At the r2SCAN meta-GGA level, NbPb8Se in P3m1 shows a conventional cell volume (Z = 2) of 572.8 Å³.
According to r2SCAN+D3(BJ)-ATM, ZrO2 in Pca21 has a unit-cell volume (12 atoms) of 135.9 Å³.
According to r2SCAN meta-GGA, CrHfCN in I-4m2 has a unit cell volume of 172.3 Å³ and a number of atoms in the cell of 16.
According to DFT (PBEsol), IrCu2Al3 in P4/mmm has a cell volume V (6 atoms) of 78.52 Å³.